Calculated properties

PET-MAD-S 1.6 (machine-learned potential) run on Ga5P4Sb (space group Imm2) finished: unit-cell volume = 434.2 Å³, number of atoms in the cell = 20, volume per atom = 21.71 Å³
r2SCAN+rVV10 run on tetragonal TiRh finished: unit-cell volume = 29.18 Å³, number of atoms in the cell = 2
MACE-MPA-0 (machine-learned potential) run on L12 MnPt3 (space group Pm-3m) finished: unit-cell volume = 60.66 Å³, number of formula units Z = 1, volume per atom = 15.17 Å³
r2SCAN+SOC run on La5LiS8 (space group I-4) finished: unit-cell volume = 664.0 Å³, number of atoms in the cell = 28
r2SCAN meta-GGA run on Sc6Ni18Ge11 (space group Immm) finished: unit-cell volume (140 atoms) = 1840 Å³
DFT (PBEsol) run on Ta2MoHg (space group Fm-3m) finished: unit-cell volume (Z = 4) = 280.1 Å³
r2SCAN+rVV10 run on CsBF4 (space group I4_1/amd) finished: unit-cell volume (24 atoms) = 393.4 Å³, volume per atom = 16.39 Å³
r2SCAN meta-GGA run on Ta14AuS2 (space group R-3) finished: unit-cell volume (hexagonal axes, 51 atoms) = 880.8 Å³, volume per atom = 17.27 Å³
BLYP run on Cs2AgBiCl6 double perovskite finished: unit-cell volume (40 atoms) = 1404 Å³
DFT (PBE) run on In4Te3 (space group Pnnm) finished: unit-cell volume = 947.8 Å³, number of atoms in the cell = 28, volume per atom = 33.85 Å³
r2SCAN+rVV10 run on KCr2Te4 (space group Pmmn) finished: unit-cell volume = 880.3 Å³, number of formula units Z = 4, volume per atom = 31.44 Å³
r2SCAN meta-GGA run on bazirite (BaZrSi3O9) finished: unit-cell volume (28 atoms) = 401.0 Å³